Simulation summary

1. Ag3Cu8AuO6 (C2/m): strained cells' levels (r2SCAN, without spin-orbit coupling) electrons' deformation potential 4.6 eV
2. orthorhombic Cs$_{3}$NaS$_{2}$ (Ibam): strained cells' levels (r2SCAN, without spin-orbit coupling) electrons' deformation potential 2.0 eV